optB88-vdW run on VOI (space group P2/c) finished: magnetic moment = 0.00 μB per formula unit
r2SCAN run on orthorhombic TlGeS2 (space group #62) finished: magnetic moment per formula unit = 0.00 μB
r2SCAN run on monoclinic NaSb3O8 (space group #3) finished: net magnetic moment = 0.00 μB per formula unit
r2SCAN run on tetragonal CoNi2Rh9 (space group #123) finished: magnetic moment = 9.04 μB/formula unit
revTPSS run on HfNbTi2O8 (space group P422) (remark: another spin order may be lower) finished: total magnetic moment = 1.02 μB per formula unit
r²SCAN+rVV10 run on tetragonal SnMoO5 (space group #119) finished: total magnetization = 0.00 μB per formula unit
r²SCAN+rVV10 run on tetragonal Sc2Pt9Sb (space group #123) finished: magnetic moment = 0.00 μB per formula unit
PBEsol run on orthorhombic Co2IrAg (space group #25) (remark: another spin order may be lower) finished: magnetic moment per formula unit = 4.02 μB
r2SCAN run on Fe2Pd7 (space group Fmmm) finished: total magnetization = 9.18 μB per formula unit
r2SCAN run on tetragonal FeCo2NiN (space group #123) finished: magnetic moment per formula unit = 6.69 μB
r2SCAN run on tetragonal V2OSe2 (space group #139) finished: magnetic moment = 0.00 μB/formula unit
PBE run on tetragonal Co10B4CTe (space group #97) (remark: another spin order may be lower) finished: net moment per formula unit = 3.63 μB
PBEsol+SOC run on orthorhombic NbCo5 (space group #65) finished: net magnetic moment = 5.07 μB/formula unit
r2SCAN run on monoclinic BaSe2O5 (space group #14) finished: magnetic moment per formula unit = 0.00 μB
PBE run on hexagonal Na2Zn2AlAs3 (space group #186) finished: magnetic moment per formula unit = 0.00 μB
PBE run on tetragonal DyPt2AlSi (space group #129) (remark: 4f moments left out) finished: net moment per formula unit = 0.00 μB
r2SCAN run on LaY2TiO6 (space group P3m1) (remark: another spin order may be lower) finished: total spin moment = 1.0 μB per formula unit
TM run on cubic TiCrIrZn (space group #216) (remark: another spin order may be lower) finished: total magnetic moment = 2.95 μB per formula unit
r2SCAN run on tetragonal WO3 (space group #113) finished: total spin moment per formula unit = 0.00 μB
OFR2 run on monoclinic Fe3Ni2 (space group #12) finished: magnetic moment per formula unit = 9.05 μB
r²SCAN+rVV10 run on monoclinic GdIBr2 (space group #12) finished: total magnetic moment = 0.00 μB per formula unit
r²SCAN+rVV10 run on monoclinic Ca2(O2)F2 (space group #11) finished: total magnetic moment per formula unit = 0.00 μB
r2SCAN run on orthorhombic PbGeO4 (space group #65) finished: magnetic moment = 0.00 μB per formula unit
r²SCAN+U run on LaCuO3 (space group Fd-3m) finished: magnetic moment = 0.00 μB/formula unit
r2SCAN run on monoclinic Cs2Sr2IrO6 (space group #12) finished: magnetic moment = 0.00 μB per formula unit
r²SCAN+D4 run on hexagonal Mn3Ge (space group #194) finished: total spin moment = 2.58 μB/formula unit
r²SCAN+rVV10 run on orthorhombic Ca2Ni2Cu (space group #64) finished: magnetic moment = 0.00 μB per formula unit
AM05 run on trigonal TlAgSe2 (space group #162) finished: net magnetic moment = 0.00 μB per formula unit
r²SCAN+U run on orthorhombic WICl2 (space group #63) finished: magnetic moment = 0.00 μB/formula unit
r2SCAN run on orthorhombic TcAl2 (space group #63) finished: total magnetic moment = 0.00 μB per formula unit
r2SCAN run on hexagonal GdAlSi (space group #187) finished: magnetic moment per formula unit = 0.00 μB
r2SCAN run on NiAs-type CuSn finished: net magnetic moment = 0.00 μB per formula unit